Computed values

Calculations on the (001) facet of Ag4Cu3 in C2/m (15.1 Å film) with r2SCAN yield a computed band gap Eg of 0.0 eV.
With r2SCAN, we obtain for AlNiPdZn in P4mm a Zn quadrupolar asymmetry parameter ηQ of 0.00, a Zn quadrupolar coupling constant CQ (absolute value) of 1.82 MHz, a highest pure quadrupole resonance frequency of zinc of 0.546 MHz and an electric field gradient (EFG) Vzz at aluminum nuclei of -0.02 ×10²¹ V/m².
Calculations on Bi2Cs2MgSr in P-4m2 with HSE06 yield a bulk modulus B0 of 16 GPa.
With WC, we obtain for ordered Hf0.75Ti0.25Fe in P4/mmm a near-Fermi-level density of states (DOS, window half-width ≈ 0.2 eV) of 0.431 states/eV per atom.
Calculations on B2CrW3 in Fmm2 with r2SCAN yield a ρ_calc of 14.8 g/cm3.
With r2SCAN, we obtain for Nb3Al2C2 in I4/mmm a modulus of rigidity (G) of 104 GPa and a Young's modulus of 264 GPa.
Calculations on 1L-ZrS2/1L-WSeTe with r²SCAN+rVV10 (remark: unreliable, as it has next to no gap) yield an interlayer binding energy of 16.53 meV/Å², an interlayer distance of 3.567 Å and an interface dipole energy of 0.603 eV.
With PBEsol, we obtain for In3ZnZr2 in Cmmm a logarithmic average phonon frequency ω_log of 15.1 meV and a λ⟨ω²⟩ of 81 meV².